Computed values

Sc3O(0001) in No. 193, terminated by a half layer of O, with 3 Sc beneath by DFT-r2SCAN → workfunction 3.8 eV
Pt2RhAl in No. 123 by MACE-MPA-0 (machine-learned potential) → E_form -0.6 eV/atom
V3Te4(100) in No. 12, terminated by a half layer of V, with Te beneath by DFT-r2SCAN → isotropic surface stress f (tensile positive) -0.2 N/m
Zn3S2Se in No. 119, (100)-plane biaxial strain: -1.5%, cell clamped out of plane by r2SCAN0 → calculated direct band gap 4.053 eV
Pd2AuIn2(100) in No. 127, slab thickness = 11.1 Å by DFT-r2SCAN → workfunction 4.3 eV
CaAu4ZnIn2 in R-3m by DFT-r2SCAN → imaginary part of the interband dielectric function at 3 eV 6.7, imaginary part of the interband dielectric function at 5 eV 4.1
C10H6Br4Cl2HgN2 in No. 117 by r2SCAN+rVV10 → elastic modulus c11 27.7 GPa, elastic modulus c12 10.8 GPa, elastic modulus c13 10.6 GPa, elastic modulus c33 26.8 GPa, elastic modulus c44 4.0 GPa, elastic modulus c66 11.1 GPa
OsIr2ZnGa2Ge2 in P-4n2 by DFT-HSE06 → calculated lowest direct bandgap 0.39 eV